Computed values

crystal  space group  functional  electronic density of states at the Fermi level N(E_F) [per eV per atom]
Co2FeGa  Fm-3m  r²SCAN  0.34
Ca-Ag-Sn compound Ca3Ag2Sn  P4/mmm, #123  r²SCAN  0.51
lanthanum platinum antimonide (LaPt2Sb2)  P4/nmm, #129  r²SCAN  0.30
NbMnFeSn  F-43m  r²SCAN  0.38
MnICl3  P21/c  r2SCAN+U+rVV10  0.28
Ti-Cu-In compound Ti3CuIn  C2/m, #12  r²SCAN  0.51
La-Ni-Ga compound La3Ni8Ga  R3m, #160  r²SCAN  0.59
Fe-Ir-In compound FeIr5In4  P4/mmm, #123  r²SCAN  0.37